Experimentally, AsI3 (R-3) has a cohesive energy of 1.76 eV per atom (heats of formation), a density of 4.73 g/cm³ (hexagonal, 298 K) and a formation enthalpy of -58.2 kJ/mol (D0_5, trigonal, 298 K). Within r²SCAN+rVV10, AsI₃ [R3̄] is found to have a formation energy relative to the convex hull of 0.0 meV/atom, a cohesive energy of 2.05 eV/atom, a theoretical density of 5.01 g/cm3 and an E_form (SOC) of -0.191 eV/atom. Within PBEsol, PdPt₃Ni₄Sn₈ [I4mm] is found to have a calculated VBM–CBM gap of 0.00 eV. YTa₂Ga₄ [I4/mmm] was studied in r2SCAN, where its real part ε_1 of the complex permittivity for 633 nm light equals 6.1 and its imaginary permittivity ε″ at 633 nm equals 18. Experimentally, NiSi (Pnma) has a Young's modulus of 132 GPa (average for polycrystalline thin film). Within B3LYP, MnP-type NiSi is found to have an orientation-averaged shear modulus G of 92.9 GPa, a polycrystalline Young's modulus E of 233 GPa, an isotropic Poisson's ratio of 0.252, a c11 of 269 GPa, a c12 of 133 GPa and a c13 of 88.8 GPa. Within r2SCAN, Zr₅Ga₂Al [I4/mcm] is found to have a density of electronic states at ε_F of 0.71 per eV per atom. Within r2SCAN, KNaMoO₂F₄ [P4/nmm] is found to have a per-atom electron population of the occupied K(3p) states of 6.0, a mean energy of the filled potassium 3p states measured from the valence band edge of -11.30 eV, a per-atom electron population of the occupied Mo(4d) states of 3.2, a mean energy of the filled molybdenum 4d states measured from the valence band edge of -4.41 eV, a per-atom electron population of the occupied O(2p) states of 4.8 and a mean energy of the filled oxygen 2p states measured from the valence band edge of -1.09 eV. Within r²SCAN + SOC, Cs2CaMnI6 [P-3m1] is found to have a magneto-crystalline anisotropy energy density K_MCA of 0.0044 MJ/m³ and a magnetic anisotropy energy (MAE) of 0.011 meV per magnetic atom. Within r2SCAN, the point defect Nᵢ in Fe₅AlSi₄ [P4/mmm] is found to have a single-atom nitrogen binding energy in the host of -1.01 eV, an excess volume of the cell with one added N atom over the pristine cell of 7.8 Å^3 and a net spin moment change of the simulation cell after inserting one nitrogen atom of 0.00 μ_B. The neutral point defect Ga(Li) (site 2 of 2) in Li₃AlGa₂O₆ [C2/m] (36-atom supercell, referenced to the pure elements) was studied in HSE06 (remark: doubtful: it includes the strain energy of another functional's geometry), where its energy of formation equals 6.19 eV. Within r2SCAN, monoclinic ZnWO₄ (-2% uniaxial strain parallel to [010]) is found to have an energy difference ΔE with respect to the unstrained lattice of 2.148 meV/atom and a uniaxial stress (+ tensile, − compressive) of -3.194 GPa. CeY2N3 [P-3m1] was studied in r2SCAN, where its volume-normalised absorption cross-section of a small spherical particle in water over 400–700 nm equals 9.7 μm²/μm³ and its volume-normalised absorption cross-section of a small spherical particle in water over 700–1350 nm equals 11 μm²/μm³. Within r2SCAN, SrLa₂Mn₆Ge₆ [I4/mmm] is found to have a heat of formation of -0.60 eV/atom. Within r2SCAN, Sc6GaP2Se3 [C2/m] is found to have a volume-normalised absorption cross-section of a small spherical particle in water over 400–700 nm of 17 μm²/μm³ and a volume-normalised absorption cross-section of a small spherical particle in water over 700–1350 nm of 9.3 μm²/μm³. Within r2SCAN, La₂Zn₄AlSi₃ [P4̄m2] is found to have a ρ × λ (worst axis) of 29.5 ×10⁻¹⁶ Ω m². C₁₂H₈AgF₆N₆P [P1̄] was studied in r²SCAN+rVV10, where its C24 equals 0.4 GPa, its C25 equals -7.9 GPa, its C26 equals 1.3 GPa, its C34 equals 2.1 GPa, its C35 equals 1.7 GPa and its C36 equals -0.1 GPa. Ca₂RuO₄ [Cmce] was studied in r2SCAN, where its nearest-neighbour bond length d(Ru–O) equals 1.93 angstrom and its nearest-neighbour bond length d(Ca–O) equals 2.26 angstrom. Within r²SCAN+rVV10, NiRh4Bi5 [C2/c] is found to have a heat of formation of -0.16 eV/atom. Within r2SCAN, Na₃Cr₃GeSe₈ [R3̄m] is found to have a formation energy relative to the convex hull of 16 meV/atom, a cohesive energy of 3.45 eV/atom and a theoretical density of 4.68 g/cm3. Within PBEsol, LaMoN₃ [P2₁/m] (-2% (001) biaxial strain) is found to have a hole effective mass m_h* harmonically averaged over directions of 1.143 mₑ, an energy difference ΔE with respect to the unstrained lattice of 7.790 meV/atom and a mean in-plane normal stress in the tension-positive convention of -3.568 GPa. Ca4Nb2S9 [P63/m] was studied in r2SCAN, where its c11 equals 72.15 GPa, its c12 equals 75.53 GPa, its c13 equals 33.02 GPa, its c33 equals 55.37 GPa and its c44 equals 19.01 GPa. Within r2SCAN, a (121)-oriented Nb₃W surface [Immm] is found to have a surface energy σ of 2.81 J m-2. Rb₂PtSe₂ [Immm] (calculated at 300 K) was studied in r²SCAN+rVV10, where its a-axis lattice thermal conductivity equals 5.1 W/mK, its κ_L along b equals 1.5 W/mK and its κ_lat (c axis) equals 1.6 W/mK. amorphous SiB₀.₃₁₄C₁.₃₁₄N₀.₂₂₉ (density 2.866 g/cm³) was studied in r²SCAN+rVV10 (remark: a learned potential made the glass; this method failed its lab check; its conductivities tend to be low), where its thermal conductivity (Allen-Feldman, 300 K) equals 1.43 W/mK and its thermal diffusivity α at room temperature equals 0.658 mm²/s. a (101̄1)-oriented hexagonal VB₂ surface was studied in RPBE (remark: on (10−11), O next to V, H to B and V), where its dissociative adsorption barrier of gas-phase H₂O (RPBE) equals 0.61 eV, its RPBE activation energy for H₂O* dissociation equals 0.88 eV, its RPBE transition-state energy for H₂O dissociation equals 0.61 eV and its RPBE dissociative adsorption energy of H₂O (adjacent fragments) equals 0.13 eV. Ga₂AtBr [C2/m] was studied in r²SCAN+rVV10 shifted to the HSE06 gap, where its static refractive index n(0) equals 2.71, its ion-clamped dielectric constant equals 7.37, its n(589 nm) equals 2.29, its optical birefringence (λ → ∞) equals 0.922, its birefringence at 589 nm equals 0.360 and its energy at which direct absorption first reaches 1 per micrometre equals 1.17 eV. Measurements on ZrRuSi (Fe2P type, P-62m) find a band gap of 0 eV (a metal, no gap). ZrRuSi [Pnma] was studied in HLE17, where its calculated VBM–CBM gap equals 0.00 eV. InRhF6 [R-3] was studied in PET-MAD-S 1.6+D3(BJ) (machine-learned potential), where its G_VRH equals 28.18 GPa, its VRH Young's modulus equals 71.33 GPa, its c11 equals 77.34 GPa, its c12 equals 20.60 GPa, its c13 equals 45.46 GPa and its c33 equals 96.75 GPa. Within r²SCAN+rVV10, C18H14ClF3O2 [P21] is found to have a volume per atom of 10.1 Å3/atom. The 99Ru Mössbauer spectrum of RuPd2Pt [P4mm] was studied in r2SCAN, where its ruthenium isomer shift referenced to metallic ruthenium equals -0.20 mm/s, its signed quadrupole coupling constant (QCC) of Ru equals -0.10 mm/s, its EFG V_zz (Ru) equals -1.29 ×10²¹ V/m² and its η of the EFG at Ru equals 0.00. The point defect V(Al) in Al₄SnSe₇ [Pc] (at (0.5, 0.07, 0.0) on Wyckoff site 2a, growth optimized to form this defect) was studied in r²SCAN+rVV10 with HSE06 band edges, where its defect formation energy with E_F halfway between the VBM and CBM equals 1.26 eV. In the lab, unstrained SnO2 (P42/mnm) shows an electron mass of 0.3 m_e (density-of-states). Within r2SCAN, tetragonal rutile SnO₂ (-1.5% (100) biaxial strain) is found to have an effective mass of electrons of 0.23 mₑ. Within r2SCAN, the point defect N(O) (site 6 of 12) in γ-CuMoO₄ (1-in-24 replacement) is found to have a calculated largest E_g near the Fermi energy of 0.391 eV and a calculated ε(lowest unoccupied) − ε(highest occupied) of 0.243 eV.